DFT results

We ran r2SCAN on Rb3Cd2Cl2F5 (space group I4/mmm, No. 139) and found that its cell volume (Z = 2) is 499.2 Å³. We ran LDA on Nb2Si3C4Ge (space group R3m) and found that its cell volume (hexagonal axes, 30 atoms) is 382.2 Å³. We ran PBE on Pt4GeSn (space group P-6m2, No. 187) and found that its cell volume is 101.2 Å³ and its number of formula units Z is 1. When scandium niobium oxide (ScNbO4) (space group P-4m2, No. 115) is calculated with PBE, the cell volume (6 atoms) is 65.10 Å³. We ran r2SCAN on PbSn(BO3)2 (space group R-3) and found that its cell volume (hexagonal axes, 30 atoms) is 363.9 Å³. When B2NP (space group R3m, No. 160) is calculated with PBEsol, the cell volume (hexagonal axes, 12 atoms) is 104.5 Å³. We ran r2SCAN on Pb3Zn3S2Se4 (space group Cm) and found that its cell volume (Z = 2) is 685.7 Å³. We ran SevenNet-0 (machine-learned potential) on Ge2STe (space group Cm, No. 8) (remark: doubtful: it relaxed to a cell whose proportions differ from the given one's by over 8%) and found that its cell volume (8 atoms) is 213.4 Å³. We ran optB88-vdW on the Rh-Cu-Al compound Rh2CuAl3 (space group P3m1, No. 156) and found that its cell volume is 87.78 Å³ and its number of formula units Z is 1. We ran PBE on LiSi2N3 (space group Cc, No. 9) and found that its cell volume (24 atoms) is 233.3 Å³. We ran LDA on Al2PAs (space group P3m1, No. 156) and found that its cell volume is 84.79 Å³, its number of formula units Z is 1 and its volume per atom is 21.20 Å³. We ran GAM on Ga5As2Sb3 (space group Imm2, No. 44) and found that its cell volume is 575.9 Å³, its number of atoms in the cell is 20 and its volume per atom is 28.80 Å³. When Ga6TeSe2S3 (space group P3m1) is calculated with rev-vdW-DF2, the cell volume is 290.7 Å³, the number of atoms in the cell is 12 and the volume per atom is 24.22 Å³. When LiFeS2O8 (space group C2/m, No. 12) is calculated with MACE-MPA-0 (machine-learned potential), the cell volume (24 atoms) is 300.1 Å³. When half-Heusler LuNiSb (space group F-43m, No. 216) is calculated with LDA, the cell volume (Z = 4) is 227.4 Å³ and the volume per atom is 18.95 Å³. We ran r2SCAN on Sc6CuAu5 (space group Cmmm) and found that its cell volume (24 atoms) is 457.0 Å³ and its volume per atom is 19.04 Å³. When zirconium tungsten molybdenum nitride (ZrW2MoN2) (space group P4mm, No. 99) is calculated with r2SCAN, the cell volume (6 atoms) is 77.42 Å³. When La8RuRh2 (space group C2/m) is calculated with r2SCAN, the cell volume is 735.0 Å³ and the number of formula units Z is 2. When MgZnSSe (space group Pmm2, No. 25) is calculated with PBE, the cell volume (4 atoms) is 93.18 Å³ and the volume per atom is 23.29 Å³. When tungsten molybdenum sulfide (WMoS4) (space group Pmma, No. 51) is calculated with GFN1-xTB (tight binding) (remark: doubtful: it relaxed to a cell whose proportions differ from the given one's by over 8%), the cell volume is 207.9 Å³ and the number of formula units Z is 2. We ran r2SCAN on tin selenide (Sn2Se3) (space group Pnma, No. 62) and found that its cell volume (Z = 4) is 563.7 Å³ and its volume per atom is 28.19 Å³. When zirconium titanium selenide (ZrTiSe4) (space group P2/m, No. 10) is calculated with LDA, the cell volume is 131.3 Å³, the number of formula units Z is 1 and the volume per atom is 21.88 Å³. We ran r2SCAN on VNb6In (space group Pm-3) and found that its cell volume is 143.3 Å³ and its number of atoms in the cell is 8. When nickel boride (NiB4) (space group R-3m, No. 166) is calculated with MACE-MPA-0 (machine-learned potential), the cell volume (hexagonal axes) is 110.3 Å³ and the number of atoms in the cell is 15.